Computed values

We ran PET-MAD-S 1.6+D3(BJ) (machine-learned potential) on HfPtS4 (P2/m) and found that its unit-cell volume is 123.1 Å³, its number of atoms in the cell is 6 and its volume per atom is 20.52 Å³.

We ran DFT-PBEsol on silver(II) oxide (#131) and found that its unit cell volume is 56.97 Å³ and its number of formula units Z is 2.

When LuGaO<sub>3</sub> (#185) is calculated with r2SCANh, the unit cell volume is 352.2 Å³ and the number of atoms in the cell is 30.

We ran DFT-r2SCAN on PtCu3Al4 (Im-3m) and found that its volume of the conventional unit cell (Z = 2) is 213.1 Å³.

We ran DFT-r2SCAN on GdIn<sub>2</sub>O<sub>4</sub> (#185) and found that its unit cell volume (28 atoms) is 409.4 Å³.

We ran vdW-DF3-opt1 on Y<sub>3</sub>N<sub>2</sub> (#166) and found that its cell volume (hexagonal axes) is 271.2 Å³, its number of formula units Z is 3 and its volume per atom is 18.08 Å³.

When Fe<sub>2</sub>Ru<sub>3</sub>Ni<sub>3</sub> (#47) is calculated with DFT-PBEsol, the cell volume (Z = 1) is 93.92 Å³.

We ran B3LYP on Ba<sub>8</sub>Sr<sub>7</sub>Bi<sub>8</sub>PtIn<sub>8</sub>O<sub>48</sub> (#1) and found that its unit cell volume (80 atoms) is 1212 Å³.

We ran DFT-PBEsol on Mg<sub>4</sub>Rh<sub>3</sub>Ni (#166) and found that its unit cell volume (hexagonal axes, Z = 3) is 345.2 Å³.

When Sn<sub>3</sub>MoTe<sub>3</sub>O<sub>2</sub>F<sub>16</sub> (#5) is calculated with r2SCAN+rVV10, the cell volume is 1582 Å³ and the number of formula units Z is 4.

When K<sub>3</sub>RbF<sub>4</sub> (#65) is calculated with DFT-PBE, the unit cell volume is 332.9 Å³ and the number of formula units Z is 2.

When Ge<sub>3</sub>Te<sub>4</sub> (#166) is calculated with BEEF-vdW, the unit cell volume (hexagonal axes, Z = 3) is 621.4 Å³.

When ScBi<sub>2</sub>GaO<sub>6</sub> (#146) is calculated with DFT-PBEsol, the cell volume (hexagonal axes) is 382.9 Å³, the number of atoms in the cell is 30 and the volume per atom is 12.76 Å³.

We ran DFT-r2SCAN on Li3PO4 (I-42m) and found that its unit cell volume (16 atoms) is 151.8 Å³.

We ran DFT-r2SCAN on TlPdSe (#62) and found that its unit cell volume is 327.6 Å³, its number of formula units Z is 4 and its volume per atom is 27.30 Å³.

When C<sub>5</sub>H<sub>10</sub>PN (#6) is calculated with r2SCAN+D4, the unit cell volume (Z = 1) is 238.5 Å³.